Computed values

RhNiScSi<sub>2</sub> in I-4m2 | HSE06 hybrid DFT | unit-cell volume: 144.2 Å³ | number of formula units Z: 2
K<sub>2</sub>AsOF<sub>5</sub> in I4mm | r2SCAN meta-GGA | volume of the conventional unit cell (18 atoms): 276.5 Å³